HfZr2WC4 in R-3m; r2SCAN; cell volume V (hexagonal axes, 48 atoms) 578.9 Å³
RbInH4 (rubidium indium hydride) in I41/a, tetragonal; r2SCAN; unit-cell volume 446.4 Å³; number of formula units Z 4
ZrTiHfN3 (zirconium titanium hafnium nitride) in Imm2, orthorhombic; PBEsol; cell volume 131.0 Å³; number of formula units Z 2; volume per atom 10.92 Å³
CsAsS2 in C2/m; HSE06; conventional cell volume (Z = 4) 553.1 Å³
MnCo2B4 in Immm; r2SCAN; volume of the unit cell (Z = 2) 106.3 Å³
YNi2B2 (yttrium nickel boride) in C2/c, monoclinic; MACE-MPA-0 (machine-learned potential); unit-cell volume (Z = 4) 242.2 Å³; volume per atom 12.11 Å³
Cu2CoCrO4 (copper cobalt chromium oxide) in C2/m, monoclinic; PBE+U; unit cell volume 331.5 Å³; number of formula units Z 4
Ta in P4132, cubic; r2SCAN; unit-cell volume (20 atoms) 372.0 Å³; volume per atom 18.60 Å³
intermetallic TaTiCo6 in P-6m2, hexagonal; r2SCAN; unit cell volume (8 atoms) 91.37 Å³
Na2PtSe2 (sodium platinum selenide) in Cmc21, orthorhombic; MACE-MPA-0 (machine-learned potential); unit cell volume (20 atoms) 459.6 Å³
NdSn4As5 (neodymium tin arsenide) in R-3m, rhombohedral; r2SCAN; volume of the unit cell (hexagonal axes, 30 atoms) 745.2 Å³
BaSn2Ge2 (barium tin germanide) in I4/mmm, tetragonal; r2SCAN; cell volume V (10 atoms) 286.1 Å³
TeSe2 in R-3m, rhombohedral; LDA; volume of the unit cell (hexagonal axes) 233.1 Å³; number of atoms in the cell 9
Li2RaCoO4 (lithium radium cobalt oxide) in I-42m, tetragonal; r2SCAN+U; unit-cell volume 217.9 Å³; number of formula units Z 2
SnSi4 (tin silicide) in C2/m, monoclinic; PET-OMAD-S (machine-learned potential); unit cell volume 449.5 Å³; number of formula units Z 4
WC-type MoN in P-6m2; PBE; cell volume (2 atoms) 20.36 Å³
HfTaC2 (hafnium tantalum carbide) in R-3m, rhombohedral; PBE; cell volume (hexagonal axes) 141.8 Å³; number of atoms in the cell 12
WSe3 (tungsten selenide) in P4/nmm, tetragonal; PBE (remark: doubtful: it relaxed to a cell whose proportions differ from the given one's by over 8%); conventional cell volume (8 atoms) 303.4 Å³; volume per atom 37.92 Å³
intermetallic ScNi4Sn in F-43m, cubic; r2SCAN; conventional cell volume (24 atoms) 319.7 Å³; volume per atom 13.32 Å³
Sr2Ru2Ge2C in C2/m, monoclinic; r2SCAN; cell volume (Z = 2) 286.0 Å³
L12 Nb3Si; r2SCAN; cell volume V 66.76 Å³; number of atoms in the cell 4; volume per atom 16.69 Å³
intermetallic VCuAl in P4/nmm, tetragonal; r2SCAN; unit cell volume 79.39 Å³; number of atoms in the cell 6; volume per atom 13.23 Å³
CaMn2P2 in P-3m1; HSE06 (remark: doubtful: it relaxed to a cell whose proportions differ from the given one's by over 8%); unit cell volume (Z = 1) 105.4 Å³; volume per atom 21.07 Å³
intermetallic CuIr in P4/mmm, tetragonal; MACE-MPA-0 (machine-learned potential); unit-cell volume (2 atoms) 26.61 Å³